DFT results

r2SCAN+rVV10 predicts that Zn7Al2(Br2)2(OH)14Cl2F4 in P-1, No. 2 has a magnetic moment of 0.00 μB/formula unit.
DFT (r2SCAN) predicts that NaPb2PdF11 in P1, No. 1 has a magnetic moment of 0.00 μB/formula unit.